Crystal	Space group	Case	Method	Mean isomer shift against Ir metal [mm/s]
monoclinic Ba3Ir4Zn2	C2/m	Ir-193 Mossbauer data	r2SCAN	1.39